compound; symmetry; functional; result
tetragonal Zr3NbCu2; P4/mmm, no. 123; r2SCAN; unit cell volume (6 atoms) 110.3 Å³
hexagonal LiEu4InN2; P-6m2, no. 187; r2SCAN; "unit cell volume 197.9 Å³; number of atoms in the cell 8"